* rhombohedral ordered Ga0.4In0.6N [R3m]: DFT-r2SCAN unit cell volume (hexagonal axes) 416.7 Å³, number of atoms in the cell 30
* rhombohedral MgGeN2 (magnesium germanium nitride) [R-3m]: DFT-PBEsol unit cell volume (hexagonal axes, Z = 3) 113.7 Å³
* rhombohedral Cu3S2Se [R3m]: DFT-PBEsol unit-cell volume (hexagonal axes, 18 atoms) 318.6 Å³
* C9H18S2Te [P21]: r2SCAN+rVV10 volume of the unit cell 569.4 Å³, number of formula units Z 2
* tetragonal Ti2O2Te [I4/mmm]: r2SCAN+U unit cell volume 148.9 Å³, number of atoms in the cell 10
* rhombohedral ordered GaAs0.25Sb0.75 [R3m]: DFT-PBE conventional cell volume (hexagonal axes) 689.3 Å³, number of atoms in the cell 24
* rhombohedral Al2In2Sc3N7 [R-3m]: DFT-r2SCAN cell volume V (hexagonal axes, Z = 3) 455.1 Å³
* AgPbPuO5 [C2/c]: r2SCAN+U unit cell volume (Z = 4) 540.2 Å³, volume per atom 16.88 Å³
* monoclinic Pd3CoFe2 [P2/m]: DFT-r2SCAN unit cell volume (Z = 1) 81.49 Å³, volume per atom 13.58 Å³
* TiZrO4 [P-4m2]: SevenNet-0 (machine-learned potential) unit cell volume (6 atoms) 65.32 Å³, volume per atom 10.89 Å³
* SrMgHf2O6 [I-42m]: DFT-PBEsol conventional cell volume 250.2 Å³, number of formula units Z 2
* rhombohedral ordered K0.5Na0.5TlCl3 [R3]: r2SCAN+rVV10 volume of the unit cell (hexagonal axes, 30 atoms) 827.7 Å³, volume per atom 27.59 Å³
* antifluorite magnesium plumbide: r2SCAN, at 300 K with vibrations volume of the unit cell 324.1 Å³, number of formula units Z 4, volume per atom 27.01 Å³
* Ti6TaCo5 [Immm]: DFT-r2SCAN (remark: doubtful) unit cell volume 334.5 Å³, number of formula units Z 2, volume per atom 13.94 Å³
* tetragonal AuZr2HfN [P4/mmm]: vdW-DF-C09 unit-cell volume 85.09 Å³, number of formula units Z 1
* triclinic CuV2O6 (copper metavanadate) [P-1]: DFT-r2SCAN unit cell volume (18 atoms) 247.3 Å³, volume per atom 13.74 Å³